DFT (PBEsol) run on Al₃PtRu₂ (space group No. 123) (remark: doubtful) finished: electron-phonon coupling constant λ = 0.234
DFT (PBEsol) run on Cu3Au-type SnNi₃ (remark: doubtful) finished: electron-phonon coupling constant λ = 0.094, electrons' mean free path at 300 K = 19.01 nm